Calculated properties

| Formula | Space group | Functional | N(EF) [per eV per atom] |
|---|---|---|---|
| CaCoRu2B2 | Cmmm, no. 65 | DFT-r2SCAN | 0.49 |
| Eu2AsI | R-3m, no. 166 | r2SCAN+rVV10 | 0.33 |
| Ni2PdPt | P4/mmm | DFT-r2SCAN | 1.20 |
| Ag4Ga3 | R-3, no. 148 | DFT-r2SCAN | 0.28 |
| Y4InTe2 | Cmcm, no. 63 | r2SCAN+rVV10 | 0.61 |
| La2CuAu3 | Fmmm | DFT-r2SCAN | 0.66 |
| Cu3PTe4 | Pmn21 | r2SCAN+rVV10 | 0.12 |
| hexagonal Mg2Ni | - | DFT-r2SCAN | 0.47 |
| Cs3Au2 | Pnma, no. 62 | DFT-r2SCAN | 0.83 |
| Ca5MgZn2 | I4/mcm | DFT-r2SCAN | 0.88 |
| Cu2AgAu8 | Cmmm | DFT-r2SCAN | 0.24 |
| Sr2MgIr2Ga | Ibam | DFT-r2SCAN | 0.25 |